Q: What does DFT (r2SCAN) give for Ga₆Rh₇Zr₄ (Im-3m)?
A: The field gradient Vzz (Zr) is 12.8 ×10²¹ V/m², the field gradient's asymmetry (Zr) is 0.00, the quadrupole coupling size (Zr) is 54.7 MHz, the highest NQR line (Zr) is 16.4 MHz, the field gradient Vzz (Ga) is 0.25 ×10²¹ V/m² and the field gradient's asymmetry (Ga) is 0.00.

Task: estimate the DFT (r2SCAN) result for AgH₆KPt (P312).
Answer: field gradient Vzz (H) 1.25 ×10²¹ V/m², field gradient's asymmetry (H) 0.23, quadrupole coupling size (H) 0.086 MHz and highest NQR line (H) 0.070 MHz

Q: What does DFT (r2SCAN) give for MgSc₂ (I4/mmm)?
A: The field gradient Vzz (Sc) is 0.47 ×10²¹ V/m², the field gradient's asymmetry (Sc) is 0.00, the quadrupole coupling size (Sc) is 2.51 MHz, the highest NQR line (Sc) is 0.539 MHz, the field gradient Vzz (Mg) is -0.44 ×10²¹ V/m² and the field gradient's asymmetry (Mg) is 0.00.

Task: estimate the r2SCAN+rVV10 result for Sr2Rh2Br (P63/mmc).
Answer: field gradient Vzz (Sr) -1.32 ×10²¹ V/m², field gradient's asymmetry (Sr) 0.00, quadrupole coupling size (Sr) 9.77 MHz, highest NQR line (Sr) 1.63 MHz, field gradient Vzz (Rh) 2.40 ×10²¹ V/m² and field gradient's asymmetry (Rh) 0.00

Q: What does DFT (r2SCAN) give for LaIr2Al10 (Cmcm)?
A: The field gradient Vzz (La) is 1.77 ×10²¹ V/m², the quadrupole coupling size (La) is 8.81 MHz and the highest NQR line (La) is 1.86 MHz.

Q: What does DFT (r2SCAN) give for Ba₂Mg₄SbSn₃ (P-4m2)?
A: The field gradient Vzz (Ba) is 3.53 ×10²¹ V/m², the field gradient's asymmetry (Ba) is 0.52, the quadrupole coupling size (Ba) is 20.1 MHz, the highest NQR line (Ba) is 10.5 MHz, the field gradient Vzz (Sb) is -22.7 ×10²¹ V/m² and the field gradient's asymmetry (Sb) is 0.00.

Q: What does r2SCAN+rVV10 give for KLaS₄Si (P2₁/m)?
A: The field gradient Vzz (K) is 0.79 ×10²¹ V/m², the field gradient's asymmetry (K) is 0.53, the quadrupole coupling size (K) is 1.16 MHz, the highest NQR line (K) is 0.606 MHz, the field gradient Vzz (La) is 8.70 ×10²¹ V/m² and the field gradient's asymmetry (La) is 0.99.

Q: What does r2SCAN+rVV10 give for GaMn₂NaSe₄ (Pmn2₁)?
A: The field gradient Vzz (Na) is -0.35 ×10²¹ V/m², the field gradient's asymmetry (Na) is 0.52, the quadrupole coupling size (Na) is 0.886 MHz, the highest NQR line (Na) is 0.462 MHz, the field gradient Vzz (Mn) is 1.59 ×10²¹ V/m² and the field gradient's asymmetry (Mn) is 0.50.

Q: What does DFT (r2SCAN) give for BaCo₂GeP (I4mm)?
A: The field gradient Vzz (P) is 0.05 ×10²¹ V/m² and the field gradient's asymmetry (P) is 0.00.

Q: What does DFT (r2SCAN) give for AuPt₂Zr₂ (P4/mbm)?
A: The field gradient Vzz (Zr) is 7.12 ×10²¹ V/m², the field gradient's asymmetry (Zr) is 0.70, the quadrupole coupling size (Zr) is 30.3 MHz and the highest NQR line (Zr) is 8.42 MHz.

Q: What does DFT (r2SCAN) give for Ce₂CoIn₈ (P4/mmm)?
A: The field gradient Vzz (Co) is -0.33 ×10²¹ V/m², the field gradient's asymmetry (Co) is 0.00, the quadrupole coupling size (Co) is 3.39 MHz and the highest NQR line (Co) is 0.727 MHz.

Q: What does DFT (r2SCAN) give for AlNb₆W₅ (Immm)?
A: The field gradient Vzz (Al) is 0.15 ×10²¹ V/m², the field gradient's asymmetry (Al) is 0.09, the quadrupole coupling size (Al) is 0.522 MHz and the highest NQR line (Al) is 0.156 MHz.

Q: What does DFT (r2SCAN) give for CaNi₁₀Sc (Pmmm)?
A: The field gradient Vzz (Ca) is 2.42 ×10²¹ V/m², the field gradient's asymmetry (Ca) is 0.05, the quadrupole coupling size (Ca) is 2.38 MHz, the highest NQR line (Ca) is 0.511 MHz, the field gradient Vzz (Sc) is 3.85 ×10²¹ V/m² and the field gradient's asymmetry (Sc) is 0.08.

Task: estimate the r2SCAN+rVV10 result for C₁₈H₁₇ClFNOS (P2₁).
Answer: field gradient Vzz (Cl) 35.8 ×10²¹ V/m², field gradient's asymmetry (Cl) 0.11, quadrupole coupling size (Cl) 70.8 MHz, highest NQR line (Cl) 35.5 MHz, field gradient Vzz (F) 27.8 ×10²¹ V/m² and field gradient's asymmetry (F) 0.17

Q: What does DFT (r2SCAN) give for Nb₂Pd₆Ru (C2/m)?
A: The field gradient Vzz (Nb) is 1.18 ×10²¹ V/m², the field gradient's asymmetry (Nb) is 0.76, the quadrupole coupling size (Nb) is 9.10 MHz, the highest NQR line (Nb) is 1.44 MHz, the field gradient Vzz (Ru) is -8.06 ×10²¹ V/m² and the field gradient's asymmetry (Ru) is 0.13.

Task: estimate the DFT (r2SCAN) result for AuBaPtSr (P3m1).
Answer: field gradient Vzz (Ba) 11.6 ×10²¹ V/m², field gradient's asymmetry (Ba) 0.00, quadrupole coupling size (Ba) 66.0 MHz, highest NQR line (Ba) 33.0 MHz, field gradient Vzz (Sr) 6.85 ×10²¹ V/m² and field gradient's asymmetry (Sr) 0.00

Task: estimate the DFT (r2SCAN) result for NiSn₂Sr (R-3m).
Answer: field gradient Vzz (Sr) 1.54 ×10²¹ V/m², field gradient's asymmetry (Sr) 0.00, quadrupole coupling size (Sr) 11.3 MHz, highest NQR line (Sr) 1.89 MHz, field gradient Vzz (Ni) -1.14 ×10²¹ V/m² and field gradient's asymmetry (Ni) 0.00

Q: What does DFT (r2SCAN) give for Cu₃O₁₂Sn₄ (Im-3)?
A: The field gradient Vzz (O) is -12.6 ×10²¹ V/m², the field gradient's asymmetry (O) is 0.12, the quadrupole coupling size (O) is 7.81 MHz and the highest NQR line (O) is 2.34 MHz.

Q: What does DFT (r2SCAN) give for Co₃Fe₂Ni₂ (C2/m)?
A: The field gradient Vzz (Fe) is 1.59 ×10²¹ V/m², the field gradient's asymmetry (Fe) is 0.16, the field gradient Vzz (Ni) is -1.44 ×10²¹ V/m², the field gradient's asymmetry (Ni) is 0.26, the quadrupole coupling size (Ni) is 5.62 MHz and the highest NQR line (Ni) is 2.84 MHz.

Task: estimate the r2SCAN+rVV10 result for AuCsTe (Pmma).
Answer: field gradient Vzz (Cs) 5.16 ×10²¹ V/m², field gradient's asymmetry (Cs) 0.96, quadrupole coupling size (Cs) 0.428 MHz, highest NQR line (Cs) 0.082 MHz, field gradient Vzz (Te) -35.9 ×10²¹ V/m² and field gradient's asymmetry (Te) 0.48

Q: What does r2SCAN+U give for cryolite-type F₆MnNa₃?
A: The field gradient Vzz (Mn) is -9.46 ×10²¹ V/m², the field gradient's asymmetry (Mn) is 0.28, the quadrupole coupling size (Mn) is 75.5 MHz and the highest NQR line (Mn) is 22.3 MHz.

Q: What does DFT (r2SCAN) give for Fe₂TaZr (P4/mmm)?
A: The field gradient Vzz (Zr) is -4.41 ×10²¹ V/m², the field gradient's asymmetry (Zr) is 0.60, the quadrupole coupling size (Zr) is 18.8 MHz, the highest NQR line (Zr) is 5.31 MHz, the field gradient Vzz (Ta) is -5.17 ×10²¹ V/m² and the field gradient's asymmetry (Ta) is 0.27.

Q: What does DFT (r2SCAN) give for ZrAgAl2 (P4/mmm)?
A: The field gradient Vzz (Zr) is 0.28 ×10²¹ V/m², the field gradient's asymmetry (Zr) is 0.00, the quadrupole coupling size (Zr) is 1.19 MHz, the highest NQR line (Zr) is 0.357 MHz, the field gradient Vzz (Ag) is 7.44 ×10²¹ V/m² and the field gradient's asymmetry (Ag) is 0.00.

Task: estimate the DFT (r2SCAN) result for BaBr₂O₆ (Fdd2).
Answer: field gradient Vzz (Ba) 5.85 ×10²¹ V/m², field gradient's asymmetry (Ba) 0.03, quadrupole coupling size (Ba) 33.4 MHz, highest NQR line (Ba) 16.7 MHz, field gradient Vzz (Br) -45.3 ×10²¹ V/m² and field gradient's asymmetry (Br) 0.04